## CdCo₂Sc₃ (P4/mmm)
r2SCAN + spin-orbit coupling results
cobalt orbital moment m_orb for S ∥ c: 0.043 μB
cobalt orbital moment m_orb for S ∥ a: 0.043 μB

## (100) AlAuTi surface (I4mm), d_slab = 8.8 Å
EAM (force field) results
specific surface energy: 1.16 J/m^2

## ZrBaTe₃ (Pnma), temperature: 300, grain: 20
Boltzmann equation in PET-MAD, on a structure that the potential relaxed and DFT didn't results
κl,avg (grain size 20 nm, 300 K, MLIP-BTE): 0.778 W/m-K

## GaBF4 (Pnma)
HSE results
optical permittivity ε_opt: 2.32
index of refraction: 1.52
optical anisotropy Δn: 0.007
below-bandgap Fresnel reflectance: 0.043
electronic dipole polarizability: 6.12 Å³ per formula unit

## Ba2Ca2As2O (I4/mmm)
r2SCAN+rVV10 results
energy above hull (E_hull): 0.0 meV per atom
cohesive energy: 4.55 eV atom⁻¹
mass density: 4.65 g/cm^3

## KNb5O13 (Pbcm)
r2SCAN shifted to the HSE06 gap results
optical absorption edge at 1 μm⁻¹ (direct transitions only): 4.22 eV
calculated offset of the absorption onset above the band gap: 0.24 eV
optical absorption edge at 10 μm⁻¹ (direct transitions only): 4.55 eV
direct contribution to the absorption coefficient at 589 nm: 0.00 per μm
ideal solar cell efficiency for a 0.5 μm thick absorber with direct absorption only: 0.0 %

## InTlK₂Br₄ (P2/m)
r2SCAN + spin-orbit coupling results
VB spin splitting: 0.00 meV
linear spin-splitting coefficient for holes: 0.00 eV Å
conduction-band spin splitting: 0.00 meV
conduction-band spin-splitting constant α: 0.00 eV Å

## R-3m LaCuO2(01-12) on F-43m AlAs(100), fit 2
r2SCAN+rVV10 with HSE06 band edges results
valence-band edge of the film above that of the substrate: -1.64 eV
conduction-band edge of the film above that of the substrate: 0.192 eV